[r2SCAN] YNiCuAl (space group R3m): electric field gradient V_zz at Y = -6.04 ×10²¹ V/m², Y-site field-gradient asymmetry parameter = 0.00, electric field gradient V_zz at Ni = 5.48 ×10²¹ V/m², Ni-site field-gradient asymmetry parameter = 0.00, absolute value of the nuclear quadrupole coupling constant of nickel = 21.5 MHz, frequency of the uppermost Ni NQR line = 10.7 MHz
[r2SCAN] Mn2N (dimanganese nitride) (space group C2/m): electric field gradient V_zz at Mn = 1.64 ×10²¹ V/m², Mn-site field-gradient asymmetry parameter = 0.97, absolute value of the nuclear quadrupole coupling constant of manganese = 13.1 MHz, frequency of the uppermost Mn NQR line = 3.48 MHz, electric field gradient V_zz at N = 0.83 ×10²¹ V/m², N-site field-gradient asymmetry parameter = 0.67